DFT results

When LiCu2BP2O8(OH)2 in P212121 is calculated with r²SCAN+U, the largest spin moment within a sphere is 0.75 μB, the mean spin splitting in the top 1 eV of filled states is 0.003 eV, the mean spin splitting in the bottom 1 eV of empty states is 0.00 eV and the best other order less best altermagnet is -0.1 meV per magnetic atom.
When Rb2MnSe2 in Ibam is calculated with r²SCAN+rVV10, the largest spin moment within a sphere is 4.19 μB.
We ran r2SCAN meta-GGA on Na4IrO5 in P-1, triclinic and found that its largest spin moment within a sphere is 1.08 μB.
We ran r2SCAN meta-GGA on Ba3CaRu2O9 in P-3m1, trigonal and found that its largest spin moment within a sphere is 1.41 μB.
We ran r²SCAN+U+rVV10 on Co(H2PO4)2·2H2O in P21/c, monoclinic and found that its largest spin moment within a sphere is 2.66 μB, its mean spin splitting in the top 1 eV of filled states is 0.008 eV, its mean spin splitting in the bottom 1 eV of empty states is 0.00 eV and its best other order less best altermagnet is -0.1 meV per magnetic atom.
We ran r2SCAN meta-GGA on Cu6MnTaSe8 in F-43m and found that its largest spin moment within a sphere is 2.92 μB.
When MnPd5Al2 in I4/mmm, tetragonal is calculated with r2SCAN meta-GGA, the largest spin moment within a sphere is 4.31 μB.
We ran r2SCAN meta-GGA on MnPd2 in Pnma, orthorhombic and found that its largest spin moment within a sphere is 4.16 μB and its best other order less best altermagnet is -56 meV per magnetic atom. Experiment gives it an ordered moment of 4 μB (orthorhombic, powder, for Mn, sample with 32 at% Mn, neutron diffraction).